{"formula": "wolframite-type InVO4", "sg": "P2/c", "xc": "r2SCAN+SOC", "undoped carriers of each sign (900 K) [per cm³]": 2.8e+15}
{"formula": "YWN3", "sg": "Cmcm", "case": "(001) surface, 9.0 Å film", "xc": "HSE06", "surface ionization energy [eV]": 7.1}
{"formula": "InNiSb", "sg": "F-43m, #216", "case": "neutral Sb antisite on the Ni site, 24-atom simulation cell", "xc": "PBEsol", "remark": "doubtful", "density of states within about 0.4 eV of the Fermi level [states/eV per atom]": 0.452}
{"formula": "Ca2PdPt2", "sg": "Immm, #71", "xc": "r2SCAN", "quadrupole coupling size (Pd) [MHz]": 95.1, "highest NQR line (Pd) [MHz]": 25.8}
{"formula": "Ca2MgWO6", "sg": "P21/c", "case": "Li on Ca's site", "xc": "r2SCAN with HSE06 band edges", "transition level above valence band (0/-1) [eV]": 1.28, "transition level below conduction band (0/-1) [eV]": 3.57}
{"formula": "Sc2Co5GaSi2", "sg": "P4/mbm", "xc": "r2SCAN", "energy of formation [eV per atom]": -0.4}
{"formula": "TlSr2MnCl8", "sg": "P2/m, #10", "xc": "r2SCAN+U+rVV10 shifted to the HSE06 gap", "calculated onset above band gap [eV]": 0.06, "onset of direct absorption at 10 per μm [eV]": 4.46, "direct absorption at 589 nm [per μm]": 0.58, "efficiency of an ideal solar cell 0.5 μm thick by direct absorption [%]": 16.1}
{"formula": "quartz (SiO2)", "sg": "P3_221, #154", "case": "Zr-F pair (Zr_Si–F_i)", "xc": "r2SCAN", "remark": "Zr_Si–F_i(+1) can rearrange into a lower defect; Zr_Si–F_i can rearrange into a lower defect; the host may rearrange around Zr_Si–F_i(+1)", "transition level above valence band (+1/0) [eV]": -0.17}
{"formula": "UBi", "sg": "Pm-3m, #221", "xc": "r2SCAN+rVV10", "net moment [μB per atom]": 1.5}
{"formula": "AgGa5S8", "sg": "P-42m", "case": "at 300 K", "xc": "r2SCAN", "frequency below which heat is carried in 100 nm grains (50%) [cm-1]": 81, "frequency below which heat is carried in 100 nm grains (90%) [cm-1]": 131}
{"formula": "FeInF5", "sg": "Immm, #71", "xc": "r2SCAN+U", "density [g/cm³]": 4.17}
{"formula": "CaTiVO5", "sg": "C2/c, #15", "xc": "r2SCAN+U", "remark": "elastically unstable", "elastic constant (C11) [GPa]": 158, "elastic constant (C12) [GPa]": 81.4, "elastic constant (C13) [GPa]": 55.6, "elastic constant (C22) [GPa]": 281, "elastic constant (C23) [GPa]": 85.1, "elastic constant (C33) [GPa]": 232}
{"formula": "Cu2ScSe3", "sg": "C2/m, #12", "xc": "r2SCAN", "bulk modulus [GPa]": 47}
{"formula": "Y3Co7Al2", "sg": "R-3m, #166", "xc": "r2SCAN", "remark": "metallic, and in good metals electrons carry most of the heat", "bulk over shear modulus": 2.34, "longitudinal sound speed [km/s]": 5.23, "transverse sound speed [km/s]": 2.73, "mean sound speed [km/s]": 3.05, "Debye temperature [K]": 367, "minimum lattice thermal conductivity [W/(m K)]": 0.97}
{"formula": "RbK3Pa2Se6", "sg": "C2/m, #12", "xc": "r2SCAN+rVV10", "nearest neighbours (Pa–Se) [Å]": 2.71, "nearest neighbours (K–Se) [Å]": 3.15, "nearest neighbours (Rb–Se) [Å]": 3.29}
{"formula": "Ca4AsPO", "sg": "I4mm", "case": "at 300 K", "xc": "r2SCAN", "cubic forces at classical thermal displacements percent of harmonic": 15, "four phonon percent of heat carrying phonons scattering": 22, "tunnelling percent of conductivity": 15}
{"formula": "MgZr2N", "sg": "R3m, #160", "xc": "r2SCAN", "field gradient Vzz (Mg) [×10²¹ V/m²]": -2.19, "field gradient's asymmetry (Mg)": 0.00, "quadrupole coupling size (Mg) [MHz]": 10.5, "highest NQR line (Mg) [MHz]": 3.15, "field gradient Vzz (N) [×10²¹ V/m²]": -0.29, "field gradient's asymmetry (N)": 0.00}
{"formula": "Li4Ag", "sg": "I4/m, #87", "xc": "r2SCAN", "calculated band gap [eV]": 0.0}
{"formula": "ε1-Cu3Ge", "sg": "Pmmn, #59", "xc": "r2SCAN", "plasma frequency [eV]": 6.89, "rms Fermi velocity [×10⁵ m/s]": 9.18, "resistivity times mean free path [×10⁻¹⁶ Ω m²]": 9.87, "lowest plasma frequency [eV]": 6.20, "highest plasma frequency [eV]": 7.64, "resistivity times mean free path along best axis [×10⁻¹⁶ Ω m²]": 8.62}
{"formula": "β-SbO2", "case": "600 K", "xc": "r2SCAN", "frequency below which heat is carried (50%) [cm-1]": 59, "frequency below which heat is carried (90%) [cm-1]": 233}
{"formula": "SnF3", "sg": "R-3c", "xc": "r2SCAN+rVV10", "calculated band gap [eV]": 0.0}
{"formula": "Ti7Al6", "sg": "I4/mmm, #139", "xc": "r2SCAN", "density [g/cm³]": 3.91, "energy above competing phases [meV/atom]": 9, "cohesive energy [eV/atom]": 4.59, "states at Fermi level [per eV per atom]": 0.76}
{"formula": "NiSi2P3", "sg": "Imm2, #44", "xc": "r2SCAN", "energy of formation [eV per atom]": -0.3}
{"formula": "Rb2NpF6", "sg": "P-31m", "xc": "r2SCAN+U", "volume [Å³ per atom]": 22}
{"formula": "MgCdSe2", "sg": "Cm, #8", "xc": "r2SCAN+rVV10", "hole mass (at 16° from the normal to the bc plane) [m_e]": 1.1, "hole mass (along b) [m_e]": 1.1, "hole mass (at 16° from c) [m_e]": 2.0}
{"formula": "Rb2SrZn2Se4", "sg": "C2/m", "xc": "r2SCAN+rVV10", "electrons per atom (filled shells, Rb 4p)": 6.0, "band centre from the valence band top (filled shells, Rb 4p) [eV]": -10.78, "electrons per atom (filled shells, Zn 3d)": 10, "band centre from the valence band top (filled shells, Zn 3d) [eV]": -6.51, "electrons per atom (filled shells, Se 4p)": 5.3, "band centre from the valence band top (filled shells, Se 4p) [eV]": -1.74}
{"formula": "Zr2TiTe6", "sg": "R-3, #148", "xc": "LDA", "calculated band gap [eV]": 0.0}
{"formula": "CrVAsO6", "sg": "P42nm", "xc": "r2SCAN+U and HSE06", "highest polar longitudinal frequency [cm-1]": 825}
{"formula": "Zr2CSe", "sg": "R3m", "xc": "r2SCAN", "plasma frequency [eV]": 1.73, "rms Fermi velocity [×10⁵ m/s]": 4.07, "resistivity times mean free path [×10⁻¹⁶ Ω m²]": 69.7, "lowest plasma frequency [eV]": 1.37, "highest plasma frequency [eV]": 1.89, "resistivity times mean free path along best axis [×10⁻¹⁶ Ω m²]": 60.3}
{"formula": "V5O9", "sg": "P1, #1", "xc": "r2SCAN+U", "elastic constant (C11) [GPa]": 329, "elastic constant (C12) [GPa]": 146, "elastic constant (C13) [GPa]": 135, "elastic constant (C22) [GPa]": 353, "elastic constant (C23) [GPa]": 118, "elastic constant (C33) [GPa]": 341}
{"formula": "Ca3MgSi2O8", "sg": "C2/c, #15", "xc": "r2SCAN", "electron mass (at 3° from a) [m_e]": 0.48, "electron mass (along b) [m_e]": 0.50, "electron mass (at 3° from the normal to the ab plane) [m_e]": 0.56}
{"formula": "HgCd3Te4", "sg": "I-42m, #121", "case": "electrons as charge carriers", "xc": "r2SCAN+SOC", "remark": "The undoped crystal's own electrons and holes change the coefficient by 10 μV/K or more up to 10¹⁸ per cm³ at 900 K, and the second set's often at heavier doping and lower temperature too. Those values hang on the gap, and on giving electrons and holes the same relaxation time. r2SCAN usually makes a gap too narrow. HSE06 gives these bands a gap of 0.87 eV", "Seebeck coefficient at 300 K (doping 1e+18 per cm³) [μV/K]": -151, "Seebeck coefficient at 300 K (doping 1e+19 per cm³) [μV/K]": -49}